Simulation summary

With r2SCAN+rVV10 with HSE06 band edges, we obtain for the cubic InSb(110)/tetragonal Ga2AsP(100) [zincblende (110)] heterointerface a valence band discontinuity ΔEv (positive if higher in the film) of 0.50 eV and a conduction band discontinuity ΔEc (positive if higher in the film) of -1.17 eV.
Calculations on Al7As6Sb (R3m) with DFT-PBEsol (remark: doubtful) yield a mean high-frequency relative permittivity of 9.962, a directionally averaged lattice thermal conductivity κL at 300 K of 33.38 W/(m·K), a 300 K lattice thermal conductivity (LTC) transverse to the c axis of 38.73 W/(m·K), a phonon thermal conductivity along the c-axis at 300 K of 22.69 W/(m·K), a directionally averaged lattice thermal conductivity at 300 K without isotope scattering of 33.57 W/(m·K) and a polarization-averaged long-wavelength refractive index of 3.156.
With r2SCAN + spin-orbit coupling, we obtain for silver permanganate (AgMnO4) (P2_1/c) (remark: The undoped crystal's own electrons and holes change the coefficient by 10 μV/K or more up to 10¹⁸ per cm³ at 600 K and up to 10²⁰ at 900 K, and the second set's often at heavier doping and lower temperature too. Those values hang on the gap, and on giving electrons and holes the same relaxation time. r2SCAN usually makes a gap too narrow. HSE06 gives these bands a gap of 1.41 eV) a Seebeck coefficient along the maximum-conductivity direction at zero doping and T = 600 K of 219 uV/K, a Seebeck coefficient along the maximum-conductivity direction at zero doping and T = 900 K of 147 uV/K, an intrinsic Seebeck coefficient along the second most conductive axis at 600 K of -21 uV/K, an intrinsic Seebeck coefficient along the least conductive principal axis at 600 K of 306 uV/K and an intrinsic Seebeck coefficient along the least conductive principal axis at 900 K of 235 uV/K.
Calculations on MnAl2 (P4/mmm) with DFT-r2SCAN yield an enthalpy of formation of -0.2 eV per atom.
Calculations on SmSeO3Cl (Pnma) with DFT-r2SCAN yield a 5d orbital population per Sm atom (occupied states) of 1.2, a centre of gravity of the occupied Sm 5d states with respect to the top of the valence band of -2.57 eV, a 4p orbital population per Se atom (occupied states) of 2.1, a centre of gravity of the occupied Se 4p states with respect to the top of the valence band of -4.49 eV, a 3p orbital population per Cl atom (occupied states) of 5.5 and a centre of gravity of the occupied Cl 3p states with respect to the top of the valence band of -1.11 eV.